Computed values

- monoclinic AgPaS4Tl2 (P2/m): HSE06 hybrid DFT calculated minimum direct band gap 1.41 eV, calculated E_gap with SO coupling 1.24 eV, calculated direct band gap with SOC 1.24 eV
- rhombohedral CdGa4P4S (R3m): r2SCAN meta-GGA calculated minimum direct band gap 1.91 eV
- rhombohedral K3Se6U2 (R-3c): HSE06 hybrid DFT calculated minimum direct band gap 1.43 eV
- monoclinic CuNiO8S2 (P2_1/c): HSE06 hybrid DFT calculated minimum direct band gap 3.89 eV
- C11H9F3N4O2 (P-1): HSE06 hybrid DFT calculated minimum direct band gap 2.51 eV, calculated E_gap with SO coupling 2.43 eV
- SrYScTe4 (P2/m): HSE06 hybrid DFT calculated minimum direct band gap 1.05 eV, calculated E_gap with SO coupling 0.77 eV, mass density 5.00 g/cm3, energy above the lowest-energy combination of other phases 26 meV/atom
- orthorhombic K2O3Pb (Cmc2_1): HSE06 hybrid DFT calculated minimum direct band gap 2.75 eV, calculated E_gap with SO coupling 2.74 eV, calculated direct band gap with SOC 2.76 eV
- monoclinic Cl5CsLiPu (C2/c): HSE06 hybrid DFT calculated minimum direct band gap 3.46 eV
- orthorhombic O8U3 (Cmcm): HSE06 hybrid DFT calculated minimum direct band gap 2.86 eV
- monoclinic CsH3Li2S3 (P2_1/m): HSE06 hybrid DFT calculated minimum direct band gap 4.84 eV, calculated E_gap with SO coupling 4.79 eV
- monoclinic Cs3NpPb2S6 (C2/m): HSE06 hybrid DFT calculated minimum direct band gap 1.47 eV
- monoclinic CaCd2Rb2Te4 (C2/m): HSE06 hybrid DFT calculated minimum direct band gap 2.19 eV, calculated E_gap with SO coupling 1.98 eV, calculated direct band gap with SOC 1.98 eV
- tetragonal BaCu2O3 (I4_1/amd): HSE06 hybrid DFT calculated minimum direct band gap 2.73 eV
- MoSeCl3 (C2/c): HSE06 hybrid DFT calculated minimum direct band gap 2.69 eV
- rhombohedral Bi2S2Se (R3m): HSE06 hybrid DFT calculated minimum direct band gap 1.13 eV
- trigonal Ga2HgSe2Si6 (P-3m1): r²SCAN+rVV10 calculated minimum direct band gap 1.25 eV